First-principles data

Gd4Ni4Si7 in Cmcm | r2SCAN (remark: the magnetic order is undecided) | magnetic moment: 0.00 μB per formula unit
Rb2AuH in Fm-3m, #225 | r2SCAN | magnetic moment: 0.00 μB per formula unit
Tb2Sc3Si4 in P2_1/c, #14 | r2SCAN (remark: 4f moments left out) | magnetic moment: 0.00 μB per formula unit
HgZnBeTe3 in C222_1, #20 | r²SCAN+rVV10 | magnetic moment: 0.00 μB per formula unit
Cs2Hg2Cd4Te7 in P42nm | HSE06 | magnetic moment: 0.00 μB per formula unit
Pa2O5 in R-3m, #166 | PBE | magnetic moment: 0.00 μB per formula unit
VAs in Cmcm, #63 | r2SCAN | magnetic moment: 0.00 μB per formula unit
Tl4Nb2O7 in P-3m1, #164 | r2SCAN | magnetic moment: 0.00 μB per formula unit